First-principles data

Ra2GaSbS5 [Pnma]; r²SCAN+rVV10; computed VBM–CBM gap: 2.68 eV